Calculated properties

thortveitite-type Mg₂P₂O₇; HSE06; static dielectric constant 8.6 [experiment: Mg2P2O7 (α, P21/c): static permittivity = 6.1 (ceramic, at microwave frequency)]
Ba2CN2Br2 (C2/m), -1.5% biaxial strain in the (001) plane, other dimensions held; r²SCAN; static dielectric constant 7.3
strontium manganese oxide (Sr₅Mn₅O₁₃) (No. 83); r²SCAN+U and PBEsol+U; static dielectric constant 22.6
Cd₅S₃Te₂ (No. 5); r²SCAN (remark: doubtful); static dielectric constant 10.2
rucklidgeite (PbBi₂Te₄) (No. 166); r²SCAN and r²SCAN+rVV10; static dielectric constant 87.9
TlLuSe2 (R-3m); r²SCAN and r²SCAN+rVV10; static dielectric constant 21.3
Ba₅OS₄ (No. 79); r²SCAN and r²SCAN+rVV10; static dielectric constant 20.4
Sc2Mo3O12 (Pbcn); r²SCAN; static dielectric constant 8.9
RbGeH₂ (No. 5); r²SCAN; static dielectric constant 5.4
beta-SrCN₂; r²SCAN; static dielectric constant 7.3
half-Heusler HfCoSb (F-43m); r²SCAN; static dielectric constant 24.3
BeSO₄ (No. 82); r²SCAN; static dielectric constant 4.3
CaU(PO₄)₂ (No. 62); r²SCAN+U and HSE06; static dielectric constant 10.4
Na₂Si₂O₅ (No. 60); r²SCAN; static dielectric constant 4.8
Bi3AuO6 (P2/m); r²SCAN; static dielectric constant 49.2
half-Heusler HfRhSb; r²SCAN; static dielectric constant 20.6
potassium gold selenide (K₃AuSe₂) (No. 167); r²SCAN and r²SCAN+rVV10; static dielectric constant 6.2
silver cobalt indium fluoride (AgCoInF₆) (No. 163); r²SCAN+U and HSE06; static dielectric constant 6.0
Cd₂Mg₂S₃Se (No. 160); r²SCAN; static dielectric constant 7.6
ScAlF6 (R-3); PBEsol; static dielectric constant 6.0
Cs₂UO₂Cl₄ (No. 12), +1.5% biaxial strain parallel to (010); r²SCAN; static dielectric constant 6.4
Li2CuW2O8 (P-1); r²SCAN and HSE06; static dielectric constant 13.7
Al₂Se₂Te (No. 109), -1.5% axial strain in the [100] direction; r²SCAN; static dielectric constant 7.5
LiYSSe (No. 160); PBEsol; static dielectric constant 17.8